{"compound": "Ca₂HfZrP₄", "space_group": "P2/m", "method": "r²SCAN", "density of electronic states at εF [per eV per atom]": 0.11}
{"compound": "TiCr2Al", "space_group": "Fm-3m", "method": "r²SCAN", "theoretical density [g/cm^3]": 5.06, "energy relative to competing phases [meV per atom]": 108, "atomization energy per atom [eV atom⁻¹]": 3.93, "DOS at EF [per eV per atom]": 1.13}
{"compound": "BaAuTeF", "space_group": "P4/nmm", "system": "electron transport", "method": "r2SCAN + spin-orbit coupling", "remark": "The undoped crystal's own electrons and holes change the coefficient by 10 μV/K or more up to 10¹⁸ per cm³ at 900 K, and the second set's often at heavier doping and lower temperature too. Those values hang on the gap, and on giving electrons and holes the same relaxation time. r2SCAN usually makes a gap too narrow. HSE06 gives these bands a gap of 1.33 eV", "(PF/τ)_max (300 K) [×10¹⁰ W/(m K² s)]": 4.8, "(PF/τ)_max (600 K) [×10¹⁰ W/(m K² s)]": 11, "(PF/τ)_max (900 K) [×10¹⁰ W/(m K² s)]": 17}
{"compound": "LaCo₃Si₇", "space_group": "R3̄c", "method": "r²SCAN", "average QTAIM charge of La [e]": 1.41, "average QTAIM charge of Co [e]": -0.58, "average QTAIM charge of Si [e]": 0.05}
{"compound": "P₂Te₂O₉", "space_group": "Cc", "method": "r2SCAN with HSE06 band edges", "p-type pinning level above the valence band edge [eV]": 1.24}
{"compound": "GaO", "space_group": "Immm", "method": "r²SCAN", "n-type DOS effective mass [m_0]": 0.30, "effective DOS Nc (T = 300 K) [cm^-3]": 4.2e+18, "gap to the next-higher conduction band [eV]": 2.33, "mh* [m_0]": 0.57, "DOS effective mass m*_DOS (holes) [m_0]": 2.1, "valence-band effective DOS at 300 K [cm^-3]": 7.6e+19}
{"compound": "alpha-quartz-type gallium arsenate", "space_group": "P3₁21", "method": "B3LYP", "formation enthalpy [eV atom⁻¹]": -1.60, "lab value": "formation enthalpy -240.6 kcal/mol (298 K)"}
{"compound": "BaLa₂Rh₉", "space_group": "R3̄m", "method": "r²SCAN", "electron occupation of the 4d subshell per rhodium atom": 8.3, "band center ε_4d − EF of occupied Rh states [eV]": -2.31}
{"compound": "Ca₃Al₂Sn₂", "space_group": "Immm", "method": "r²SCAN", "calculated band gap with SOC [eV]": 0.00}
{"compound": "Mg₄VO₅", "space_group": "I4/m", "method": "r2SCAN+U", "largest spin magnetic moment in an atom-centered sphere [Bohr magnetons]": 2.20}
{"compound": "TaMo₂Se₆", "space_group": "Cm", "method": "OFR2", "remark": "doubtful: it includes the strain energy of another functional's geometry", "formation enthalpy [eV atom⁻¹]": -0.78}
{"compound": "MnPt₄", "space_group": "I4/m", "method": "r²SCAN", "elastic stiffness C11 [GPa]": 309, "elastic stiffness C12 [GPa]": 173, "elastic stiffness C13 [GPa]": 197, "elastic stiffness C33 [GPa]": 294, "elastic stiffness C44 [GPa]": 101, "elastic stiffness C66 [GPa]": 69.5}
{"compound": "Ti₃Pt₂Ga", "space_group": "P4/mmm", "method": "GGA-PBEsol", "C33 [GPa]": 278.4, "C44 [GPa]": 119.8, "unscreened plasma energy averaged over polarisation directions [eV]": 4.652, "ab-plane unscreened plasma frequency [eV]": 4.595, "Drude plasma energy ħω_p along the c axis [eV]": 4.765, "(ρλ)_avg over directions [10⁻¹⁶ Ω m²]": 8.711}
{"compound": "MgHf₃N₄", "space_group": "Pm3̄m", "method": "r2SCAN+rVV10", "bulk modulus B [GPa]": 264}
{"compound": "SrCo₃B₂", "space_group": "P6/mmm", "method": "r²SCAN", "unscreened Drude plasma energy [eV]": 3.27, "lowest principal unscreened plasma frequency [eV]": 3.04, "lowest plasmon energy ħω_pl [eV]": 13.10, "solar absorptivity of the opaque material [%]": 49, "VLT (10 nm film) [%]": 31, "width of the hyperbolic region [eV]": 0.00}
{"compound": "Sc₇CoCl₁₂", "space_group": "R3̄", "system": "point defect Ti_{Sc} (next to 5 Cl and 1 Co), 1 in 14", "method": "GGA-PBEsol", "net μ_spin per cell [Bohr magnetons]": 1, "largest single-site spin moment (m_max) [Bohr magnetons]": 0.494}
{"compound": "Cd₄SeS₃", "space_group": "Pmn2₁", "method": "r2SCAN+rVV10 and r2SCAN", "position of the strongest Raman peak [1/cm]": 245, "area fraction of the most intense Raman line in per cent": 15, "Raman scattering efficiency of the most intense mode [×10⁻⁹ per cm per sr]": 28, "total Raman efficiency S_tot [×10⁻⁹ per cm per sr]": 190, "⟨ε∞⟩": 5.63}
{"compound": "amorphous 53HfO₂–47TiO₂ (mol%)", "method": "r2SCAN with HSE06's shift", "remark": "a learned potential made the glass", "calculated Tauc gap [eV]": 4.274, "refractive index n at λ = 633 nm": 2.238}
{"compound": "Cu(001) coating on Nb₂O₅(100)", "method": "r2SCAN+rVV10 with HSE06 band edges", "n-type SBH [eV]": 0.373}
{"compound": "cubic VFeSb(110) on top of cubic KHgF₃(110)", "method": "r2SCAN+rVV10", "W_sep [J/m²]": 2.34, "minimum distance across the interface d_min [Å]": 1.81, "interfacial dipole [eV]": -1.28}
{"compound": "Ba3MgRuIrO9", "space_group": "P-3m1", "method": "r²SCAN", "calculated electronic band gap [eV]": 0.17}
{"compound": "GaNbO4", "space_group": "Cmmm", "method": "HSE", "theoretical density [g/cm^3]": 5.788, "average nearest-neighbour interatomic distance [Å]": 1.969, "unit-cell parameter a [Å]": 6.456, "length of lattice vector b [Å]": 6.681, "unit-cell edge length c [Å]": 3.015, "mean bond length between the Nb site and its 6 nearest neighbours [Å]": 1.974}
{"compound": "TiCoRhIr", "space_group": "Pmmm", "method": "r²SCAN", "absorptive part ε2 of the interband dielectric function averaged from 800 to 2500 nm": 44}
{"compound": "LiAg₂SbCl₆", "space_group": "R3", "method": "r²SCAN", "nearest-neighbour Ag–Cl distance [Å]": 2.60, "nearest-neighbour Li–Cl distance [Å]": 2.61, "nearest-neighbour Sb–Cl distance [Å]": 2.64}